Simulation summary

formula & symmetry & method & T_CW [K] \\
\hline
trigonal GdRb₂Se₄Y & P-3m1 & r2SCAN+rVV10 & -10 \\